* ScCrB2O6 [R-3]: r2SCAN, Reuss's bound at 300 K Reuss bulk modulus at 300 K by r2SCAN 181.0 GPa